orthorhombic Sc3BO6 (space group #62), (021) surface | G0W0 from r²SCAN, with the vacuum from r²SCAN (remark: about 2.0 eV less on a face of like energy) | G0W0 ionization potential of the most stable surface 8.84 eV | surface one-shot GW electron affinity at the most stable facet 1.80 eV
monoclinic TlNbOI4 (space group #5), (100) surface | band alignment in G0W0 (on r²SCAN's bands) | G0W0 ionization potential of the most stable surface 6.83 eV | surface G0W0 electron affinity 5.49 eV